K$_{3}$Pr$_{2}$HoS$_{6}$ [C2/m, no. 12]; r2SCAN+rVV10; average Bader volume per K atom: 21.0 Å³; average Bader volume per Pr atom: 19.9 Å³; average Bader volume per Ho atom: 15.6 Å³; average Bader volume per S atom: 34.3 Å³
Ba$_{2}$ZnSnS$_{5}$ [Cmc2$_{1}$, no. 36]; r2SCAN+rVV10; average Bader volume per Ba atom: 25.8 Å³; average Bader volume per Zn atom: 13.6 Å³; average Bader volume per Sn atom: 15.4 Å³; average Bader volume per S atom: 29.2 Å³
MgRhIn4 [Pmma]; r2SCAN meta-GGA; average Bader volume per Mg atom: 9.3 Å³; average Bader volume per Rh atom: 23.0 Å³; average Bader volume per In atom: 25.1 Å³
Li$_{3}$Fe$_{2}$(PO$_{4}$)$_{3}$ [R$\bar{3}$, no. 148]; r2SCAN+U; average Bader volume per Li atom: 3.2 Å³; average Bader volume per Fe atom: 7.5 Å³; average Bader volume per P atom: 2.8 Å³; average Bader volume per O atom: 15.5 Å³